Formula  Space group  Functional  Remark  Result
LaRhAs  P6<sub>3</sub>/mmc, no. 194  PBEsol  -  unit cell volume (Z = 2) 127.7 Å³
ScZrRh<sub>2</sub>  Fm-3m, no. 225  r2SCAN  -  unit cell volume 274.4 Å³; number of atoms in the cell 16; volume per atom 17.15 Å³
Zn2C3  C2/m  HSE06  doubtful  unit cell volume (10 atoms) 118.3 Å³
Cs<sub>2</sub>MgH<sub>2</sub>F<sub>2</sub>  I4/mmm, no. 139  LDA  -  unit cell volume 247.1 Å³; number of formula units Z 2
TiSnO<sub>3</sub>  R-3, no. 148  PBE  -  unit cell volume (hexagonal axes, 30 atoms) 531.6 Å³; volume per atom 17.72 Å³
zinc-blende ZnS  F-43m  Stillinger-Weber (force field)  -  unit cell volume 158.0 Å³; number of formula units Z 4; volume per atom 19.75 Å³
Au<sub>2</sub>In<sub>2</sub>SnSb  P-4m2, no. 115  rVV10  -  unit cell volume 160.7 Å³; number of formula units Z 1
BaCuF<sub>4</sub>  Cmc2<sub>1</sub>, no. 36  PBE  -  unit cell volume 365.4 Å³; number of formula units Z 4